Computed values

1. NaCaAsO$_4$ (Cmcm, No. 63): r2SCAN+rVV10 unit cell volume (Z = 4) 378.3 Å³
2. YSc$_2$InC (P4/mmm, No. 123): HSEsol cell volume V 99.49 Å³, number of atoms in the cell 5, volume per atom 19.90 Å³
3. CoNi$_6$Al (P4/mmm, No. 123): MACE-MPA-0 (machine-learned potential) unit cell volume 89.16 Å³, number of formula units Z 1, volume per atom 11.15 Å³
4. antifluorite K$_2$O: r2SCAN volume of the conventional unit cell (Z = 4) 257.8 Å³
5. LiAgIrF$_6$ (C2/c, No. 15): r2SCAN volume of the conventional unit cell 488.2 Å³, number of atoms in the cell 36
6. Mo2RhPt (Pmmm): PET-OMAD-S (machine-learned potential) cell volume (Z = 1) 58.20 Å³, volume per atom 14.55 Å³
7. MgPbO$_2$ (P4mm, No. 99): LDA volume of the conventional unit cell 65.58 Å³, number of formula units Z 1
8. Ba2LaSbO6 (Fm-3m): PET-OMat-S (machine-learned potential) conventional cell volume (40 atoms) 668.0 Å³, volume per atom 16.70 Å³
9. MgS (P4$_2$/mnm, No. 136): r2SCAN unit cell volume 188.3 Å³, number of atoms in the cell 8
10. IrWO$_4$ (I4$_1$md, No. 109): r2SCAN volume of the unit cell 268.6 Å³, number of atoms in the cell 24
11. B$_5$SbAs$_4$ (R3m, No. 160): PBEsol volume of the conventional unit cell (hexagonal axes, Z = 3) 434.6 Å³
12. KNaB$_2$O$_4$ (C2, No. 5): r2SCAN volume of the unit cell 601.9 Å³, number of atoms in the cell 48